Computed values

When a native oxygen interstitial (Oᵢ) in brannerite cadmium metavanadate (defect formation energy minimized over growth conditions) is calculated with r2SCAN with HSE06 band edges, the formation energy at the VBM for charge state +1 is 1.20 eV, the formation energy at the VBM for charge state 0 is 2.49 eV, the formation energy at the VBM for charge state -1 is 6.03 eV and the formation energy at the VBM for charge state -2 is 7.95 eV.